First-principles data

Calculations on PtIn6Ga2O8 in Fm-3m with r2SCAN yield an orientationally averaged static dielectric constant ε(0) of 14.4, a mean polar phonon frequency of 58 meV and an average phonon energy of 35 meV.

With r2SCAN, we obtain for wurtzite-stannite Cu2CdSiS4 an orientationally averaged static dielectric constant ε(0) of 9.2, a mean polar phonon frequency of 33 meV and an average phonon energy of 28 meV.